HISS run on copper cobalt sulfide (CuCoS₂) (space group R3̄m), (112̄0)-oriented surface, 8.3 Å thin film (remark: doubtful: it includes the strain energy of another functional's geometry) finished: surface energy γ = 1.0 J/m2
r2SCAN run on LiTlSe2 (space group I-42d), (103) surface finished: surface energy γ = 0.4 J/m2
r2SCAN run on (011̄1) barium cadmium tantalate surface (space group P3̄m1) finished: surface energy γ = 1.1 J/m2
r2SCAN run on (001) intermetallic TaSn₂ surface (space group Fddd), terminated by a half-occupied layer of Sn, with Sn beneath finished: surface energy γ = 1.1 J/m2
r2SCAN+rVV10 run on cesium silver molybdenum sulfide (CsAgMoS₄) (space group I4̄), (100)-oriented surface finished: surface energy γ = 0.2 J/m2
PBEsol run on molybdenum manganese carbide (MoMnC) (space group P2₁/c), (011)-oriented surface finished: surface energy γ = 3.0 J/m2
r2SCAN run on (110) intermetallic Sc₂AuGa₂ surface (space group P4/mbm), terminated by a half-occupied layer of Au, with Sc beneath finished: surface energy γ = 1.7 J/m2
r2SCAN run on zirconium niobium germanide (Zr₂NbGe₂) (space group P4/mbm), (111)-oriented surface finished: surface energy γ = 2.0 J/m2
MACE-MPA-0 (machine-learned potential) run on (100) uranium(VI) oxide surface (space group P2₁2₁2₁), 5.2 Å thin film finished: surface energy γ = 0.4 J/m2
r2SCAN+rVV10 run on GeSb2 (space group P-3m1), (01-12) surface finished: surface energy γ = 0.5 J/m2
r2SCAN run on (110) double perovskite K₂LiInF₆ surface finished: surface energy γ = 0.4 J/m2
r2SCAN run on barium calcium oxide (Ba₂CaO₃) (space group P3̄m1), (101̄1)-oriented surface finished: surface energy γ = 0.6 J/m2
r2SCAN+rVV10 run on Fe2VGa (space group Fm-3m), (311) surface finished: surface energy γ = 2.9 J/m2
HSE06 run on (100) intermetallic MgSc₂Au₂ surface (space group P4/mbm), 15.3 Å thin film (remark: doubtful: it includes the strain energy of another functional's geometry) finished: surface energy γ = 1.5 J/m2
MACE-MPA-0 (machine-learned potential) run on (010) ordered Hf₀.₅Ti₀.₅SiO₄ surface (space group Immm), 9.4 Å thin film finished: surface energy γ = 0.8 J/m2
r2SCAN+rVV10 run on Ba2CaWO6 (space group I4/m), (112) surface finished: surface energy γ = 1.3 J/m2